monoclinic Al8P3As4Sb (space group Pm) / DFT (PBEsol) / ΔE_f -0.4 eV per atom
Ir3Al on a-ZrO2 / r2SCAN with HSE06 band edges (remark: a learned potential made the glass; doubtful) / E_F − E_v at the interface 3.377 eV
hexagonal ZrCuAuAl (space group P6_3mc) / r2SCAN meta-GGA / calculated energy band gap 0.0 eV
SrAuSi (space group I-4m2) / DFT (PBEsol) / average volume per atom 24 Å3/atom
monoclinic GdIn3S6 (space group P2_1/m) / r2SCAN shifted to the HSE06 gap / refractive index n (λ → ∞) 2.73 / high-frequency relative permittivity 7.44 / 589 nm refractive index 3.04 / birefringence in the long-wavelength limit 0.079 / Δn(589 nm) 0.232 / direct optical absorption onset E_onset at 1 μm⁻¹ 2.22 eV
monoclinic W2TiS5Te (space group Cm), -1% (001) biaxial strain / PET-OMat-S+D3(BJ) (machine-learned potential) / average volume per atom 19 Å3/atom
monoclinic Pd8Pt2Bi (space group C2/m) / r2SCAN meta-GGA / interband ε_2 at 0.5 eV 156 / interband ε_2 at 0.75 eV 92 / interband ε_2 at 1 eV 58 / interband ε_2 at 1.25 eV 42 / interband ε_2 at 1.5 eV 31 / interband ε_2 at 2 eV 20
RhPt9Ga2 (space group P4/mmm) / r2SCAN meta-GGA / normalized volume derivative of the magnetic moment, (V/M)(dM/dV) 2.72 / modulus of hydrostatic compression 246 GPa
rhombohedral LaAuBi (space group R-3m) / r2SCAN+rVV10 / wavelength of the dip in R(λ) 580 nm / R at the reflectance dip 41 %
glassy tantalum titanium gallium oxide (Ta0.86Ti0.08Ga0.06O2.4) / r2SCAN+rVV10 (remark: a learned potential made the glass) / material density 6.882 g/cc / Young's modulus E 79.183 GPa / mean coordination of the cations 5.410 / mean bond length 1.940 Å / formation energy -2.979 eV per atom
tetragonal TlInTe2 / DD-RSH-CAM with spin-orbit coupling / calculated energy band gap 0.8 eV; vs experiment: band gap = 0.86 eV (indirect)
monoclinic LaTa3O9 (space group P2_1/m) / r2SCAN meta-GGA / shortest Ta–O bond length 1.85 Å / shortest La–O bond length 2.49 Å
hexagonal Ca2NI (space group P6_3/mmc), pressure: 1 GPa / DFT (PBEsol) / lowest q = 0 optical phonon frequency ν_opt (minus sign if imaginary) 54.32 1/cm / ε_∞ (isotropic average) 5.891 / n_avg (long-wavelength limit, mean over directions) 2.427 / birefringence (n_e − n_o) 0.015
hexagonal In3PO4 (space group P6_3) / r2SCAN meta-GGA (remark: without LO-TO splitting) / maximum zone-center phonon frequency (no LO-TO splitting) 998 1/cm
CoNi2Cu2 (space group P-3m1) / r2SCAN meta-GGA / shear modulus of elasticity 79.7 GPa / elastic modulus 211 GPa / ν 0.32 / D_calc 9.24 g/cc / modulus of hydrostatic compression 196 GPa / A_U 0.87
monoclinic Rb2GeCl2F4 (space group C2/m) / HSE06 hybrid DFT / calculated minimum direct band gap 6.31 eV / calculated SOC-corrected band gap 6.17 eV
tetragonal SrCr2As2 (space group I4/mmm) / r2SCAN meta-GGA / elastic stiffness constant C11 103 GPa / elastic stiffness constant C12 34.4 GPa / elastic stiffness constant C13 43.1 GPa / elastic stiffness constant C33 79.0 GPa / elastic stiffness constant C44 31.1 GPa / elastic stiffness constant C66 33.1 GPa
tetragonal Rh9Ir2Cu (space group P4/mmm) / r2SCAN meta-GGA / interband ε_2 at 3 eV 16 / interband ε_2 at 5 eV 4.5
triclinic MnH10C8O12 (space group P-1) / r2SCAN+U+rVV10 / hull distance 197 meV/atom / D_calc 2.06 g/cc
breathing pyrochlore LiGaCr4S8 / r2SCAN + spin-orbit coupling / magnetocrystalline anisotropy constant -0.049 MJ/m³ / magnetic anisotropy energy (MAE) -0.019 meV per magnetic atom
Sc8CTe4S3 (space group R-3m) / r2SCAN meta-GGA / wavelength of the dip in R(λ) 470 nm / R at the reflectance dip 27 %
trigonal LiYCu2P2 (space group P-3m1) / DFT (PBEsol) / DOS near E_F (about ±0.4 eV) 0.097 states/eV per atom
Ba3MgTa2O9 (space group P-3m1) / r2SCAN meta-GGA / average partial charge on barium by Bader partitioning 1.59 e / average partial charge on magnesium by Bader partitioning 1.77 e / average partial charge on tantalum by Bader partitioning 2.95 e / average partial charge on oxygen by Bader partitioning -1.38 e
orthorhombic Ti2MoGe2Si4 (space group C222), +0.75% (100) biaxial strain / AM05 / DOS near E_F (about ±0.2 eV) 0.310 states/eV per atom
trigonal Ge2Sb2Te5, Sb 3d5/2 core electrons / HSE06 hybrid DFT / binding energy below the valence band edge 526.18 eV
monoclinic Ag2HgGeS4 (space group Pc), hydrogen interstitial, growth conditions giving the lowest defect formation energy / r2SCAN with HSE06 band edges / defect formation energy of the +1 charge state for E_F at the valence band edge 0.02 eV / defect formation energy of the 0 charge state for E_F at the valence band edge 1.54 eV / defect formation energy of the -1 charge state for E_F at the valence band edge 3.34 eV
monoclinic CaPtSi (space group P2_1/c) / r2SCAN meta-GGA / shortest Pt–Si bond length 2.35 Å / shortest Ca–Pt bond length 2.94 Å
orthorhombic Ba3FeSbO7 (space group Cmcm) / HSE06 hybrid DFT / calculated energy band gap 3.6 eV
monoclinic K3PrTm2Te6 (space group C2/m) / r2SCAN+rVV10 / hole eff. mass (a direction) 0.38 m_0 / hole effective mass along [010] 0.38 m_0 / out-of-plane hole effective mass (⊥ ab) 2.3 m_0
TlSe-type InGaTe2 (space group I4/mcm), +1% biaxial strain in the (110) plane / DFT (PBEsol) (remark: doubtful) / lowest q = 0 optical phonon frequency ν_opt (minus sign if imaginary) -40.26 1/cm
orthorhombic BaCu2(PO4)2·H2O (space group P2_12_12_1) / r2SCAN meta-GGA / shortest H–O bond length 0.97 Å / shortest P–O bond length 1.51 Å / shortest Cu–O bond length 1.91 Å / shortest Ba–O bond length 2.73 Å
C8H28Cl8N4O2Sn (space group P-1) / r2SCAN+rVV10 / average volume per atom 10 Å3/atom